Computed values

## BaCuSi2P3 (space group P2_1/m), substitutional Se on the P site (Se_P), Wyckoff position 4f (0.38, 0.55, 0.25), growth conditions most favorable for the defect
r2SCAN with HSE06 band edges results
remark: further charges may be stable
formation energy (charge +1, Fermi level at VBM): 1.10 eV
formation energy (charge -1, Fermi level at VBM): 3.09 eV